Mo$_{9}$Ge (space group P$\bar{1}$, no. 2) by DFT-r2SCAN → mass per unit volume 10.05 g/cm3, energy above the convex hull of competing phases 67 meV/atom, cohesion energy 5.45 eV atom⁻¹, DOS at the Fermi level 0.52 per eV per atom
TiRuO$_{4}$ (space group I4$_{1}$md, no. 109) by DFT-r2SCAN → mass per unit volume 5.59 g/cm3, cohesion energy 5.94 eV atom⁻¹, DOS at the Fermi level 0.083 per eV per atom
CuBe$_{2}$BS$_{4}$ (space group Pmn2$_{1}$, no. 31) by r²SCAN+rVV10 → mass per unit volume 3.23 g/cm3, energy above the convex hull of competing phases 6 meV/atom, cohesion energy 4.65 eV atom⁻¹
melt-quenched amorphous Fe$_{0.53}$Co$_{0.31}$B$_{0.16}$ by DFT-r2SCAN (remark: a learned potential made the glass) → dens. 7.78 g/cm3
melt-quenched amorphous Co$_{0.73}$B$_{0.2}$Zr$_{0.07}$ by DFT-r2SCAN (remark: a learned potential made the glass) → dens. 8.17 g/cm3
SrCuSi (space group P6$_{3}$/mmc, no. 194) by DFT-r2SCAN → mass per unit volume 4.39 g/cm3, cohesion energy 3.84 eV atom⁻¹, DOS at the Fermi level 0.63 per eV per atom
Ca$_{2}$MgGa$_{4}$Al$_{3}$ (space group P$\bar{4}$m2, no. 115) by DFT-r2SCAN → mass per unit volume 3.74 g/cm3
Ti$_{2}$Rh$_{3}$Ga (space group C2/m, no. 12) by DFT-PBEsol → mass per unit volume 9.33 g/cm3, DOS at the Fermi level 0.59 per eV per atom
La2Ni3ZnP4 (space group P-4m2) by DFT-r2SCAN → mass per unit volume 6.67 g/cm3
MgNi$_{4}$Sb$_{2}$ (space group R$\bar{3}$m, no. 166) by DFT-PBEsol → mass per unit volume 7.559 g/cm3, average nearest-neighbour interatomic distance 2.507 Å, lattice parameter a 4.079 Å, cell parameter along the c axis 22.99 Å, average nearest-neighbor distance at the 14-coordinate Mg site 3.272 Å
Cs$_{6}$TlGaSb$_{4}$ (space group P2$_{1}$/m, no. 11) by DFT-r2SCAN → mass per unit volume 4.25 g/cm3, energy above the convex hull of competing phases 27 meV/atom, cohesion energy 2.13 eV atom⁻¹
amorphous Al70Hf30 oxynitride with 40% N by r²SCAN+rVV10 (remark: a learned potential made the glass) → mass density ρ$_{m}$ 5.534 g/cm3, E-modulus 163 GPa, ⟨CN_cation⟩ 4.64, bond length (mean) 1.944 Å, energy of formation -2.53 eV atom⁻¹
Ca$_{2}$CoTeO$_{6}$ (space group P2$_{1}$/c, no. 14), AFM, alternating (001) planes by DFT-r2SCAN → mass per unit volume 5.124 g/cm3, average nearest-neighbour interatomic distance 2.027 Å
Mg$_{5}$TeSe$_{4}$ (space group Immm, no. 71) by DFT-r2SCAN → mass per unit volume 4.330 g/cm3, average nearest-neighbour interatomic distance 2.728 Å, lattice parameter a 3.935 Å, b 5.586 Å, cell parameter along the c axis 19.72 Å, average nearest-neighbor distance at the 6-coordinate Te site 2.880 Å
Bi2SnS5 (space group Pmn21) by r²SCAN+rVV10 → mass per unit volume 5.63 g/cm3, energy above the convex hull of competing phases 46 meV/atom, cohesion energy 3.43 eV atom⁻¹
Zr$_{3}$SnO$_{8}$ (space group P$\bar{4}$3m, no. 215) by DFT-r2SCAN → mass per unit volume 6.41 g/cm3, energy above the convex hull of competing phases 48 meV/atom, cohesion energy 6.81 eV atom⁻¹